Calculated properties

* KHg₂NbMo₂Te₂Se₄ (Cm): r2SCAN+rVV10 unit cell volume 608.2 Å³, number of atoms in the cell 24
* L1₂-ordered Pt₃Ag: PET-OMat-S (machine-learned potential) volume of the conventional unit cell (Z = 1) 63.92 Å³
* BiAlF₆ (R3̄): PET-MAD-S 1.6 (machine-learned potential) (remark: doubtful: it relaxed to a cell whose proportions differ from the given one's by over 8%) volume of the conventional unit cell (hexagonal axes) 327.8 Å³, number of atoms in the cell 24, volume per atom 13.66 Å³
* CoPt₃Al₆ (P3m1): SevenNet-0 (machine-learned potential) cell volume V 156.7 Å³, number of atoms in the cell 10
* Be3CdMg3S7 (R3m): PBEsol unit-cell volume (hexagonal axes) 801.2 Å³, number of atoms in the cell 42
* CuPt-ordered In₀.₅Al₀.₅P (R3m): PBE unit cell volume (hexagonal axes, 12 atoms) 282.2 Å³
* Rb₂(O₂)F₂ (P2₁/c): r2SCAN unit cell volume 266.9 Å³, number of atoms in the cell 12
* AgMgZn₄ (P6̄): PBEsol conventional cell volume 91.37 Å³, number of formula units Z 1
* VCl₃ (C2/m): LDA unit cell volume (16 atoms) 323.9 Å³
* HgSnS₃ (R3̄): PET-OMat-S+D3(BJ) (machine-learned potential) unit cell volume (hexagonal axes) 679.3 Å³, number of formula units Z 6
* KHf₂N₃ (I4/mmm): PBE unit cell volume (12 atoms) 186.8 Å³
* PdTe (Cmcm): PBEsol unit cell volume 168.1 Å³, number of atoms in the cell 8
* BaCaBiBr (R3̄m): LDA volume of the unit cell (hexagonal axes) 873.2 Å³, number of formula units Z 6
* Mg₂PAt (I4̄2d): PBEsol volume of the unit cell 497.3 Å³, number of atoms in the cell 16
* Cs₂KLaI₆ (Fm3̄m): r2SCAN unit cell volume (40 atoms) 2176 Å³, volume per atom 54.40 Å³
* Sc₂RhZn (P4/mmm): PBEsol cell volume V (4 atoms) 68.39 Å³, volume per atom 17.10 Å³
* SrThO₂Te (Cmcm): HSE06 unit cell volume (20 atoms) 441.4 Å³
* cubic Laves phase NbBe₂: r2SCAN volume of the conventional unit cell (24 atoms) 278.4 Å³, volume per atom 11.60 Å³
* NiAs-type CrTe: PET-OMat-S (machine-learned potential) unit cell volume (4 atoms) 93.10 Å³, volume per atom 23.28 Å³
* NbS₂I₂ (C2/m): r2SCAN+D4 volume of the unit cell 590.6 Å³, number of atoms in the cell 20
* CaNi₄O₈ (R3̄m): r2SCAN unit cell volume (hexagonal axes) 462.5 Å³, number of atoms in the cell 39
* Ca₁₂N₄AsP₃ (Pm): PBEsol volume of the conventional unit cell (Z = 1) 409.5 Å³
* ZnPb₃S₃Se (R3m): SevenNet-l3i5 (machine-learned potential) unit cell volume (hexagonal axes, 24 atoms) 622.5 Å³
* Ca₂Pb₃Bi₂O₂ (P4̄m2): PBEsol cell volume 230.5 Å³, number of formula units Z 1, volume per atom 25.61 Å³
* La3AgGeS7 (P63): PBEsol unit cell volume (24 atoms) 536.0 Å³
* V2CuGa (P4/mmm): rMS-RPBEl volume of the unit cell (4 atoms) 52.34 Å³
* ZrSe2 (R-3m): r2SCAN+D3(BJ) unit cell volume (hexagonal axes) 236.0 Å³, number of formula units Z 3
* WInAl₂ (I4/mmm): r2SCAN+SOC conventional cell volume (Z = 2) 133.1 Å³
* Mg₃Y₂Sc (P4/mmm): MACE-MPA-0 (machine-learned potential) cell volume V 157.0 Å³, number of formula units Z 1
* Sn₅Si₆ (C2/c): PBE volume of the conventional unit cell (Z = 4) 1000 Å³
* LaGa₄Am₃O₁₂ (Pm): r2SCAN cell volume (20 atoms) 231.4 Å³
* MnPdSi (P6̄2m): r2SCAN volume of the conventional unit cell 128.2 Å³, number of formula units Z 3